Computed values

r²SCAN run on Ca2BiSnO6 (space group R3) finished: distance to the convex hull = 72 meV per atom, E_coh = 4.86 eV per atom, density of states at the Fermi energy = 0.25 per eV per atom, bare Sommerfeld coefficient = 5.9 mJ/(mol K²), mass density = 6.03 g/cc, DFT+SOC formation energy = -2.135 eV per atom
r²SCAN run on Ba3Ag2In4 (space group C2/m) finished: distance to the convex hull = 88 meV per atom, E_coh = 2.83 eV per atom, density of states at the Fermi energy = 0.66 per eV per atom, bare Sommerfeld coefficient = 14.04 mJ/(mol K²), mass density = 6.19 g/cc
r²SCAN run on Cu2O2F (space group C2/c) finished: distance to the convex hull = 89 meV per atom, E_coh = 3.80 eV per atom, density of states at the Fermi energy = 0.14 per eV per atom, bare Sommerfeld coefficient = 1.60 mJ/(mol K²), mass density = 5.36 g/cc
r²SCAN run on MgCr4Se8 (space group F-43m) finished: distance to the convex hull = 46 meV per atom, E_coh = 3.59 eV per atom, density of states at the Fermi energy = 0.16 per eV per atom, bare Sommerfeld coefficient = 4.8 mJ/(mol K²), mass density = 5.02 g/cc
r²SCAN run on ZrPt12In3 (space group P4/mmm) finished: distance to the convex hull = 0.0 meV per atom, E_coh = 5.69 eV per atom, density of states at the Fermi energy = 0.64 per eV per atom, bare Sommerfeld coefficient = 24.3 mJ/(mol K²), mass density = 17.8 g/cc, DFT+SOC formation energy = -0.594 eV per atom
r²SCAN run on YPdIn5 (space group P4/mmm) finished: distance to the convex hull = 9 meV per atom, E_coh = 3.40 eV per atom, density of states at the Fermi energy = 0.40 per eV per atom, bare Sommerfeld coefficient = 6.58 mJ/(mol K²), mass density = 7.82 g/cc
r²SCAN run on Pu2Pd2In (space group P4/mbm) finished: distance to the convex hull = 0.0 meV per atom, E_coh = 4.10 eV per atom, density of states at the Fermi energy = 1.07 per eV per atom, bare Sommerfeld coefficient = 12.55 mJ/(mol K²), mass density = 11.82 g/cc, DFT+SOC formation energy = -0.669 eV per atom
r²SCAN run on Sc5Mg4Ag (space group P4/mmm) finished: distance to the convex hull = 5 meV per atom, E_coh = 3.07 eV per atom, density of states at the Fermi energy = 0.83 per eV per atom, bare Sommerfeld coefficient = 19.5 mJ/(mol K²), mass density = 3.17 g/cc
r²SCAN run on Rh2Pt6Sn (space group P4_2/mnm) finished: distance to the convex hull = 25 meV per atom, E_coh = 5.52 eV per atom, density of states at the Fermi energy = 0.96 per eV per atom, bare Sommerfeld coefficient = 20.43 mJ/(mol K²), mass density = 17.99 g/cc, DFT+SOC formation energy = -0.150 eV per atom
r²SCAN run on Zr2TiAl (space group Fm-3m) finished: distance to the convex hull = 69 meV per atom, E_coh = 5.15 eV per atom, density of states at the Fermi energy = 0.76 per eV per atom, bare Sommerfeld coefficient = 7.20 mJ/(mol K²), mass density = 5.30 g/cc
r²SCAN run on ordered CaIn0.75Al0.25 (space group P4/mmm) finished: distance to the convex hull = 38 meV per atom, E_coh = 2.87 eV per atom, density of states at the Fermi energy = 0.41 per eV per atom, bare Sommerfeld coefficient = 1.94 mJ/(mol K²), mass density = 3.99 g/cc
r²SCAN run on Y6NiCu2 (space group Immm) finished: distance to the convex hull = 68 meV per atom, E_coh = 4.26 eV per atom, density of states at the Fermi energy = 0.87 per eV per atom, bare Sommerfeld coefficient = 18.54 mJ/(mol K²), mass density = 5.38 g/cc